| Crystal | Symmetry | Theory | Result |
|---|---|---|---|
| tetragonal MgPd2Ag | No. 123 | DFT (r2SCAN) | unit cell volume (4 atoms) 63.24 Å³ |
| tetragonal Cs2GeClBr5 | No. 107 | PET-OMAD-S+D3(BJ) (machine-learned potential) | cell volume V 540.9 Å³; number of formula units Z 2; volume per atom 30.05 Å³ |
| tetragonal calcium ruthenium trioxide | No. 140 | DFT (PBEsol) | unit cell volume (Z = 4) 225.8 Å³ |
| orthorhombic KLi5H4At2 | No. 21 | hybrid DFT (HSE06) | unit cell volume 414.5 Å³; number of formula units Z 2; volume per atom 17.27 Å³ |
| tetragonal ZrHfS4 | No. 115 | DFT (PBEsol) | unit cell volume 119.3 Å³; number of formula units Z 1 |
| hexagonal ScV2N2Br | No. 187 | optB88-vdW | unit-cell volume 79.05 Å³; number of formula units Z 1; volume per atom 13.17 Å³ |
| rhombohedral SrNb3O6 | No. 160 | DFT (r2SCAN) | volume of the unit cell (hexagonal axes) 358.9 Å³; number of formula units Z 3 |
| orthorhombic AlSbSe3 | No. 36 | r²SCAN+rVV10 | cell volume V 551.2 Å³; number of atoms in the cell 20 |
| cubic MgScCo4 | No. 216 | DFT (r2SCAN) | volume of the unit cell 323.0 Å³; number of atoms in the cell 24; volume per atom 13.46 Å³ |
| trigonal VMoAs2 | No. 164 | DFT (PBE) | conventional cell volume 63.06 Å³; number of atoms in the cell 4; volume per atom 15.77 Å³ |
| orthorhombic GaAlNP | No. 26 | DFT (r2SCAN) | unit-cell volume (8 atoms) 120.8 Å³; volume per atom 15.10 Å³ |
| orthorhombic Ba4Pt8AsP3 | No. 21 | OFR2 | unit-cell volume (32 atoms) 835.6 Å³; volume per atom 26.11 Å³ |